DFT results

Crystal; Space group; Functional; Remark; Result
CuFeO5Rh2; P-6m2, No. 187; HSE06 hybrid DFT; the magnetic order is undecided; net magnetic moment 0.00 μB/formula unit
PtTe; R-3m, No. 166; r2SCAN meta-GGA; -; total magnetization 0.00 μB per formula unit
B2PbSe4; I422, No. 97; HSE06+D3; -; magnetic moment 0.00 μB/formula unit
Ca2Sn3O8; C2/m; r2SCAN+rVV10; -; magnetic moment per formula unit 0.00 μB
F8Mg2NiSr; P2/m, No. 10; r2SCAN meta-GGA; another spin order may be lower; magnetic moment per formula unit 2.00 μB
Hf2KNO3; Cmcm, No. 63; DFT (PBE); -; magnetic moment 0.00 μB per formula unit
Ag5Ba; P6/mmm, No. 191; r2SCAN meta-GGA; -; total magnetic moment per formula unit 0.00 μB
CdCu2Nd2; Cmmm, No. 65; DFT (PBEsol); other calculations of this phase find no net moment; net moment m per formula unit 7.41 Bohr magnetons
IrLa6O12; R-3, No. 148; r2SCAN meta-GGA; other calculations of this phase find no net moment; magnetic moment 3.00 μB per formula unit
stannite-type CuGaS4Zn2; -; r2SCAN meta-GGA; -; magnetic moment 0.00 μB per formula unit
Br3Cl11Cs2W6; R3, No. 146; r2SCAN meta-GGA; -; total magnetization 0.00 μB per formula unit
CdHg4Pd4Te; P-4m2, No. 115; r2SCAN+rVV10; -; total magnetization 0.00 μB per formula unit